Computed values

PET-OMAD-S (machine-learned potential) gives AuMoNb2 [No. 123] a unit-cell volume (Z = 1) of 67.25 Å³.
PBEsol predicts that SnCuIn3 [No. 8] has a unit-cell volume (Z = 2) of 227.4 Å³ and a volume per atom of 22.74 Å³.
LDA gives Al4B3P7 [Cm] a unit-cell volume of 450.3 Å³, a number of formula units Z of 2 and a volume per atom of 16.08 Å³.
HSE06 predicts that GaGeP [P3m1] has a unit-cell volume of 127.7 Å³ and a number of formula units Z of 2.